{"formula": "Hf4Co2Cd5 intermetallic", "sg": "P2/m, no. 10", "case": "F interstitial (F(i))", "xc": "r²SCAN", "interstitial fluorine binding energy [eV]": 3.58, "partial atomic volume of a single added F atom [Å3]": 12.0, "net spin moment change of the simulation cell after inserting one fluorine atom [μB]": 0.00}
{"formula": "diniobium carbide", "sg": "P-3m1, no. 164", "case": "F interstitial (F(i))", "xc": "r²SCAN", "interstitial fluorine binding energy [eV]": 1.92, "partial atomic volume of a single added F atom [Å3]": 9.0, "net spin moment change of the simulation cell after inserting one fluorine atom [μB]": 0.00}